With GGA-PBEsol, we obtain for AlNbTiN (P-6m2) a unit cell volume (8 atoms) of 107.1 Å³.

With HSE, we obtain for LuRbO<sub>2</sub> (P6<sub>3</sub>/mmc) a cell volume of 130.9 Å³, a number of atoms in the cell of 8 and a volume per atom of 16.36 Å³.

With GGA-PBEsol, we obtain for HfZrSi<sub>4</sub> (C2/m) a conventional cell volume of 386.7 Å³, a number of atoms in the cell of 24 and a volume per atom of 16.11 Å³.

With MACE-MPA-0 (machine-learned potential), we obtain for ZnY3C (Pm-3m) a cell volume V (Z = 1) of 115.8 Å³.

Calculations on Ta<sub>2</sub>MgN<sub>4</sub> (P2/c) with r²SCAN yield a cell volume (14 atoms) of 162.7 Å³.

With r²SCAN+U, we obtain for Fe<sub>3</sub>NiO<sub>5</sub>F (P2<sub>1</sub>/c) a volume of the unit cell of 409.6 Å³, a number of formula units Z of 4 and a volume per atom of 10.24 Å³.

Calculations on wurtzite BP (P63mc) with r²SCAN+D3(BJ) yield a unit-cell volume of 45.98 Å³ and a number of formula units Z of 2.

Calculations on HgZn<sub>2</sub>AsI<sub>3</sub> (Pm) with LDA yield a unit-cell volume (Z = 1) of 221.9 Å³ and a volume per atom of 31.71 Å³.

Calculations on AgPtO(AsO4) (C2/c) with r²SCANh yield a unit cell volume (Z = 4) of 393.6 Å³ and a volume per atom of 12.30 Å³.

With WC, we obtain for LaGeAl (P-6m2) a cell volume (Z = 1) of 68.96 Å³ and a volume per atom of 22.99 Å³.

Calculations on black P with r²SCAN+rVV10 yield a cell volume V of 157.8 Å³ and a number of atoms in the cell of 8.

With BEEF-vdW, we obtain for o-Fe<sub>7</sub>C<sub>3</sub> (Pnma) a cell volume of 368.0 Å³ and a number of atoms in the cell of 40.

Calculations on AuNi<sub>4</sub>Ti (F-43m) with r²SCAN-L yield a conventional cell volume (24 atoms) of 299.1 Å³.

With r²SCAN, we obtain for Al<sub>2</sub>SrO<sub>4</sub> (P2<sub>1</sub>) a unit-cell volume (28 atoms) of 383.3 Å³.

With GGA-PBE, we obtain for PbPd<sub>2</sub>Y<sub>5</sub> (I4/mcm) a unit cell volume of 847.0 Å³, a number of atoms in the cell of 32 and a volume per atom of 26.47 Å³.

Calculations on GeSn<sub>2</sub>S<sub>6</sub> (R-3) with rVV10 yield a unit-cell volume (hexagonal axes, 27 atoms) of 607.7 Å³ and a volume per atom of 22.51 Å³.